strontium titanium trioxide (SrTiO3) in Imma, XPS Sr 3d5/2 signal; DFT-HSE06; binding energy with respect to the top of the valence band 129.60 eV
Sc2SnN in P6_3/mmc; DFT-r2SCAN; formation enthalpy -1.4 eV/atom
Cr5Al in Cmmm; r2SCAN shifted to the HSE06 gap; computed optical absorption onset relative to Eg 0.34 eV; photon energy at which the direct absorption coefficient reaches 10 μm⁻¹ 0.81 eV; direct absorption coefficient at 589 nm 55 per μm; theoretical maximum power conversion efficiency of a 0.5 μm thick solar cell from direct absorption 0.1 %
Re3Ni in P63/mmc; DFT-r2SCAN; formation enthalpy -0.1 eV/atom
TbRu2B2 in I4/mmm; DFT-HSE06 (remark: without LO-TO splitting); ω_max(Γ) 585 cm-1
Re3As7 in Im-3m, Mn in dilute solid solution; DFT-r2SCAN (remark: it replaces As; with a chemical potential of 0.0 eV for the replaced atom); ΔH_sol (elemental solute reference) -1.56 eV
ScSn in Cmcm, wavelength: 633, thickness: 10; DFT-r2SCAN; smallest principal value of ħω_p 2.53 eV; ratio of the second-largest to the largest principal plasma energy 0.58; reflectance (633 nm) 45 %; localised surface plasmon Q factor (−ε1/ε2) for 633 nm light 0.00; L* 71; CIE a* 5
Gd4Si3 in I-43d; r2SCAN, with independent particles; k_film(248 nm) 1.94; film refractive index at 248 nm 1.96
PdPtGe4 in Pnc2; DFT-r2SCAN; volume 18 Å³ per atom
ML WSe2 with a Ta0.7La0.3O2.2 overlayer; r2SCAN with hybrid band edges (remark: a learned potential made the glass; this method failed its lab check); electron injection barrier 1.087 eV; hole injection barrier 2.877 eV
silver zinc iodide (Ag2ZnI4) in I-4; DFT-HSE06; formation enthalpy -0.6 eV/atom
MgCdGe2P4 in I-4; DFT-r2SCAN; bulk modulus of elasticity 72.6 GPa
Sr2Ag5In5 in Pmmm; DFT-r2SCAN; volume 24 Å³ per atom
CaBiIrO6 in P-31c; DFT-HSE06; largest unsigned sphere-projected magnetic moment among iridium sites 1.05 Bohr magnetons; largest unsigned sphere-projected magnetic moment among oxygen sites 0.22 Bohr magnetons
BaMg3TiN4 in Cm, holes; r2SCAN + spin-orbit coupling; maximum S²σ/τ at 300 K 14 ×10¹⁰ W/(m K² s); maximum S²σ/τ at 600 K 31 ×10¹⁰ W/(m K² s); maximum S²σ/τ at 900 K 36 ×10¹⁰ W/(m K² s)
K2Cd2SeS2 in C2/m; r2SCAN+rVV10; distance between the nearest cadmium and sulfur atoms 2.57 Å; distance between the nearest cadmium and selenium atoms 2.57 Å; distance between the nearest potassium and selenium atoms 3.21 Å
Tl4HfTe4 in R-3; r2SCAN+rVV10; C15 -1.0 GPa
rock-salt ScS in Fm-3m, Gd substituting for Sc, 1 in 16; DFT-HSE06 (remark: doubtful: it includes the strain energy of another functional's geometry); ΔE_sub 0.1 eV
Y4SiSe3 in Cmmm; DFT-r2SCAN; main component Vzz of the EFG tensor at Si 0.21 ×10²¹ V/m²; asymmetry parameter η of the Si EFG tensor 0.16
RbNaHgCl4 in P21/m; r2SCAN+rVV10; Na NQCC (absolute value) 2.27 MHz; highest NQR transition frequency for Na 1.16 MHz
Ga6PAs4Sb in P3m1; DFT-r2SCAN (remark: without LO-TO splitting); ω_max(Γ) 354 cm-1
Sc3CuAl3Sn2 in P-62m, 119Sn Mössbauer spectrum; DFT-r2SCAN; isomer shift at Sn nuclei (CaSnO3 or SnO2 standard) 1.74 mm/s; ΔEQ(Sn) 0.87 mm/s; main component Vzz of the EFG tensor at Sn -10.5 ×10²¹ V/m²; asymmetry parameter η of the Sn EFG tensor 0.00
La5PtAg4 in P4/mmm; DFT-r2SCAN; unscreened plasma energy of the conduction electrons 4.30 eV; unscreened plasma energy (minimum over polarisation directions) 3.76 eV; lowest plasmon energy 10.64 eV; localised surface plasmon Q factor (−ε1/ε2) for 633 nm light 0.08; solar absorptance αs (opaque) 42 %; visible light transmittance of a 10 nm film 33 %
C14H16N2S4 in C2/c; r2SCAN+rVV10; Pugh ratio (K/G) 2.18; longitudinal wave speed cL 3.56 km/s; shear wave velocity 1.90 km/s; average sound velocity 2.12 km/s; Debye temperature 291 K; κL,min 0.87 W/(m K)